{"compound": "FeCoB2", "space_group": "Pmmn", "method": "r2SCAN, Reuss's bound at 300 K", "r2SCAN-calculated K_Reuss at 300 K [GPa]": 252.0}
{"compound": "YCu2Ge2", "space_group": "I4/mmm, tetragonal", "method": "r2SCAN, Reuss's bound at 300 K", "r2SCAN-calculated K_Reuss at 300 K [GPa]": 104.7}